When Cr$_{2}$MoSi$_{6}$ (C222, No. 21) is calculated with DFT (r2SCAN), the mean electron effective mass is 0.82 electron masses.
When Li$_{2}$O$_{8}$P$_{2}$W (P2$_{1}$/c, No. 14) is calculated with r²SCAN+U, the mean electron effective mass is 6.30 electron masses.
When C$_{17}$H$_{14}$O$_{6}$S (P$\bar{1}$, No. 2) is calculated with r²SCAN+rVV10, the mean electron effective mass is 4.20 electron masses.
When CrCuGaO$_{4}$ (P4$_{1}$22, No. 91) is calculated with r²SCAN+U, the mean electron effective mass is 5.50 electron masses.